Computed values

At the DFT-r2SCAN level, Ga3Fe7(0001) surface (space group R-3m) (slab: large) shows an adsorption energy E_ads of H at the r2SCAN level of -0.44 eV, a r2SCAN Ead(CH3) of 0.65 eV and an atomic hydrogen adsorption energy minus CH3 adsorption energy from the r²SCAN meta-GGA of -1.09 eV.
According to DFT-r2SCAN, IrBa(0001) surface (space group R-3m) has an adsorption energy E_ads of H at the r2SCAN level of -0.334 eV, a r2SCAN Ead(CO) of -0.79 eV and an atomic hydrogen adsorption energy minus CO adsorption energy from the r²SCAN meta-GGA of 0.46 eV.